Simulation summary

Ta$_{3}$O$_{4}$N (P-6c2); DFT-r2SCAN; ΔE$_{f}$ -2.47 eV per atom
Sr3PdSb2 (Pnma); DFT-r2SCAN; ΔE$_{f}$ -1.15 eV per atom
h-LuMnO$_{3}$ (P6$_{3}$cm); r2SCAN+U; ΔE$_{f}$ -3.04 eV per atom
Li$_{8}$Pb (I4/mmm); DFT-r2SCAN; ΔE$_{f}$ -0.17 eV per atom
NiAuSn$_{2}$Bi$_{4}$ (P3m1), spin-restricted; r2SCAN+rVV10; ΔE$_{f}$ -0.07 eV per atom
TiAuZnSi (Pmmm); RPA@r2SCAN; ΔE$_{f}$ -0.31 eV per atom
HgNbO2 (P-6m2); DFT-r2SCAN; ΔE$_{f}$ -1.90 eV per atom
CaBi2O4 (P1); DFT-r2SCAN; ΔE$_{f}$ -1.85 eV per atom
Bi$_{3}$O$_{2}$(AsO$_{4}$)$_{2}$ (P-1); DFT-r2SCAN; ΔE$_{f}$ -1.30 eV per atom
Ba$_{2}$TaVO$_{6}$ (I4/mmm); r2SCAN+U; ΔE$_{f}$ -3.23 eV per atom
BeCd$_{4}$SeTe$_{4}$ (R3m); DFT-r2SCAN; ΔE$_{f}$ -0.53 eV per atom
ordered YTe$_{0.2}$Se$_{0.8}$ (C2/m); r2SCAN+rVV10; ΔE$_{f}$ -1.93 eV per atom
Ag$_{2}$AuGe (Pmm2); DFT-r2SCAN; ΔE$_{f}$ 0.12 eV per atom
Mg$_{4}$GaSn$_{2}$ (P1); DFT-r2SCAN; ΔE$_{f}$ -0.07 eV per atom
BaZnS$_{2}$ (Pnma); r2SCAN+rVV10; ΔE$_{f}$ -1.70 eV per atom
Nb$_{4}$MnSi$_{3}$ (I4/mcm); DFT-r2SCAN; ΔE$_{f}$ -0.66 eV per atom